Simulation summary

Formula & Space group & Method & Result \\
\hline
Y$_{3}$NiTe & P2$_{1}$/m, No. 11 & HSE & heat of formation -0.81 eV/atom \\
InSnBi$_{2}$ & Fm$\bar{3}$m, No. 225 & r²SCAN+rVV10 & dip position in the reflection spectrum 550 nm; minimum reflectance of the dip 70 % \\